Simulation summary

Q: What does r2SCAN+rVV10 give for monoclinic Na3PaSn2Te6 in C2/m?
A: The calculated band-gap energy is 0.8 eV.